{"formula": "Ca8N4Se", "sg": "F-43m", "xc": "DFT (r2SCAN)", "CV at 50 K [J/(mol K)]": 57, "CV at 100 K [J/(mol K)]": 151, "CV at 200 K [J/(mol K)]": 251, "CV at 298 K [J/(mol K)]": 287, "CV at 600 K [J/(mol K)]": 315, "CV at 1000 K [J/(mol K)]": 321}
{"formula": "ZnAgBaAs2", "sg": "I-4m2", "xc": "DFT (r2SCAN)", "energy above the convex hull [meV/atom]": 90, "atomization energy per atom [eV per atom]": 3.05, "N(EF) [per eV per atom]": 0.39, "bare linear specific-heat coefficient γb [mJ/(mol K²)]": 4.65, "ρ [g/cc]": 6.54}
{"formula": "AlGa2Au4Sr", "sg": "R-3m", "xc": "DFT (r2SCAN)", "energy above the convex hull [meV/atom]": 86, "atomization energy per atom [eV per atom]": 3.54, "N(EF) [per eV per atom]": 0.28, "bare linear specific-heat coefficient γb [mJ/(mol K²)]": 5.28, "ρ [g/cc]": 10.72, "formation energy per atom including spin-orbit coupling [eV per atom]": -0.460}
{"formula": "Al5CuPt6", "sg": "Immm", "xc": "DFT (r2SCAN)", "energy above the convex hull [meV/atom]": 56, "atomization energy per atom [eV per atom]": 5.60, "N(EF) [per eV per atom]": 0.26, "bare linear specific-heat coefficient γb [mJ/(mol K²)]": 7.4, "ρ [g/cc]": 13.37, "formation energy per atom including spin-orbit coupling [eV per atom]": -0.908}